Task: estimate the optB88-vdW result for TaV$_2$C$_2$ (R$\bar{3}$m, rhombohedral).
Answer: volume of the conventional unit cell (hexagonal axes) 167.3 Å³, number of atoms in the cell 15 and volume per atom 11.15 Å³

Task: estimate the DFT (PBE) result for Ba$_2$Bi$_2$O$_5$ (P2$_1$/c, monoclinic).
Answer: volume of the conventional unit cell (Z = 2) 356.2 Å³ and volume per atom 19.79 Å³

Task: estimate the DFT (PBE) result for Sc$_2$In$_3$BN$_6$ (Cm, monoclinic).
Answer: volume of the conventional unit cell 309.7 Å³ and number of atoms in the cell 24

Q: What does r2SCAN+rVV10 give for Mn$_2$Ti$_3$AlS$_8$ (R$\bar{3}$m, rhombohedral)?
A: The volume of the conventional unit cell (hexagonal axes) is 794.7 Å³ and the number of atoms in the cell is 42.